DFT results

Calculations on As5Nb8P3 [P1] with DFT (PBE) yield a unit cell volume of 272.8 Å³ and a number of formula units Z of 1.
With r2SCAN meta-GGA, we obtain for Ir5Sc4Y [P4/mmm] a unit cell volume of 172.7 Å³ and a number of atoms in the cell of 10.